DFT results

r2SCAN+SOC run on TiTaMo2 (F-43m) finished: unit cell volume (Z = 4) = 259.2 Å³
r²SCAN run on CoSc4AlNb6O24 (P-1) finished: conventional cell volume (72 atoms) = 799.9 Å³, volume per atom = 11.11 Å³
PET-OMAD-S (machine-learned potential) run on SrTiPt2Ga (I-4m2) finished: conventional cell volume = 197.3 Å³, number of formula units Z = 2
r²SCAN run on BaMg2Au4Zn (R-3m) finished: cell volume (hexagonal axes) = 521.5 Å³, number of formula units Z = 3
SOGGA run on CdZn3S3Se (R3m) finished: cell volume V (hexagonal axes) = 505.9 Å³, number of atoms in the cell = 24
N12 run on Zr2SnP (P63/mmc) finished: unit cell volume = 161.6 Å³, number of formula units Z = 2
r²SCAN run on Sr4SbAsBr2 (P21/m) finished: conventional cell volume (Z = 2) = 565.4 Å³, volume per atom = 35.34 Å³
r²SCAN run on MgB2N2 (R-3m) finished: cell volume (hexagonal axes, Z = 3) = 108.2 Å³
PET-OMAD-S (machine-learned potential) run on Hf2In4Ga (P4/mbm) finished: volume of the conventional unit cell (14 atoms) = 304.4 Å³
MACE-MPA-0 (machine-learned potential) run on Cr4CN3 (Pmmm) finished: conventional cell volume (8 atoms) = 66.72 Å³
rev-vdW-DF2 run on In2SeS (Cm) finished: unit cell volume = 202.5 Å³, number of formula units Z = 2, volume per atom = 25.32 Å³
PBEsol run on Hf4Sn2SiGeO16 (P-4m2) finished: unit cell volume (24 atoms) = 290.5 Å³
MACE-MPA-0 (machine-learned potential) run on Al2ScTaO7 (Cmmm) finished: volume of the conventional unit cell (22 atoms) = 242.4 Å³, volume per atom = 11.02 Å³
r2SCAN+rVV10 run on Mo3VSe8 (Imm2) finished: conventional cell volume (Z = 2) = 492.5 Å³
MACE-MPA-0 (machine-learned potential) run on β-copper(I) chloride finished: conventional cell volume = 80.26 Å³, number of formula units Z = 2
r2SCAN+rVV10 run on Na2LiSbTe3 (P213) finished: unit cell volume (28 atoms) = 833.3 Å³